1. Ti2NF2 in P-3m1, No. 164: r²SCAN unit cell volume (5 atoms) 56.25 Å³
2. La2HfO5 in Pnma, No. 62: HSE unit cell volume 522.6 Å³, number of atoms in the cell 32